{"formula": "GdBiFe2O6", "sg": "Pmc21", "xc": "r²SCAN+U", "density [g/cm³]": 8.08, "energy above competing phases [meV/atom]": 16}
{"formula": "TlFeBr₃", "sg": "Pnma", "xc": "r²SCAN+rVV10", "density [g/cm³]": 6.11, "energy above competing phases [meV/atom]": -23, "cohesive energy [eV/atom]": 3.17}